Simulation summary

- monoclinic CoMnO3(OH) in P21/m: DFT-r2SCAN total magnetic moment per formula unit 0.00 μB